* Ge2N2O (space group I4/mmm): GGA-PBEsol unit cell volume (10 atoms) 132.6 Å³
* BaAg3Al2 (space group Cmcm): r²SCAN unit cell volume (24 atoms) 537.4 Å³
* Pt3In2Cu (space group P-3m1): r²SCAN unit cell volume (6 atoms) 100.7 Å³
* cobalt platinum titanium silicide Co2PtTiSi2 (space group P-4m2): PET-OMat-S (machine-learned potential) unit cell volume 87.52 Å³, number of atoms in the cell 6